{"formula": "D022 titanium trialuminide", "xc": "r2SCAN meta-GGA", "tensile strain at the peak stress [%]": 28, "ideal tensile strength along c [GPa]": 27.5}